According to r²SCAN, orthorhombic TaLaO4 (+1% [010] uniaxial strain) has a maximum first-shell La–neighbour separation r_max of 2.972 Å and an average Poisson strain of -0.191 %.
According to r²SCAN, PdIrLa [No. 74] ((001) plane strained biaxially by +1.5%) has a maximum first-shell La–neighbour separation r_max of 3.413 Å and a strain component in the direction normal to (001) of -2.035 %.